Calculated properties

We ran PET-OMat-S (machine-learned potential) on Cs2LiBiCl6 in P4/mmm and found that its unit cell volume (Z = 1) is 334.8 Å³.
When NaCa$_4$SnSi$_2$ in I4/mcm, No. 140 is calculated with DFT (r2SCAN), the unit cell volume (32 atoms) is 909.1 Å³ and the volume per atom is 28.41 Å³.
When HfNiPdSn in F-43m is calculated with BEEF-vdW, the unit cell volume (Z = 4) is 272.5 Å³.
We ran DFT (r2SCAN) on Ba$_2$Zn$_4$Ga$_3$Sn in P-4m2, No. 115 and found that its unit cell volume is 227.8 Å³, its number of formula units Z is 1 and its volume per atom is 22.78 Å³.
When Ca2Ir2O5 in Pbam is calculated with DFT (PBEsol), the unit cell volume (18 atoms) is 206.5 Å³ and the volume per atom is 11.47 Å³.
We ran DFT (PBE) on WSi in Pm-3m and found that its unit cell volume is 28.57 Å³ and its number of formula units Z is 1.
When W3Ag in Pm-3m is calculated with SCAN, the unit cell volume (Z = 1) is 61.81 Å³.
We ran TM on Ag$_3$P$_{11}$ in Cm, No. 8 and found that its unit cell volume (28 atoms) is 557.6 Å³.
We ran DFT (PBE) on ScCdInO$_4$ in R3m, No. 160 and found that its unit cell volume (hexagonal axes, Z = 3) is 297.1 Å³.
When Co$_6$AlSi in P4/mmm, No. 123 is calculated with DFT (r2SCAN), the unit cell volume is 87.60 Å³ and the number of formula units Z is 1.
When HfS2 in Fd-3m is calculated with DFT (r2SCAN), the unit cell volume is 1102 Å³ and the number of formula units Z is 16.
We ran DFT (r2SCAN) on Cu$_2$Si in P-62m, No. 189 and found that its unit cell volume (Z = 3) is 108.4 Å³ and its volume per atom is 12.04 Å³.
We ran DFT (LDA) on elemental sulfur in P3$_2$21, No. 154 (remark: doubtful: it relaxed to a cell whose proportions differ from the given one's by over 8%) and found that its unit cell volume (3 atoms) is 62.21 Å³.
We ran DFT (LDA) on Pd in Fm-3m and found that its unit cell volume is 56.67 Å³, its number of atoms in the cell is 4 and its volume per atom is 14.17 Å³.
When YAl$_3$N$_4$ in Pm-3m, No. 221 is calculated with WC, the unit cell volume (Z = 1) is 83.44 Å³.
We ran DFT (r2SCAN) on Ca$_2$ScOsO$_6$ in P2$_1$/c, No. 14 and found that its unit cell volume (Z = 2) is 238.4 Å³.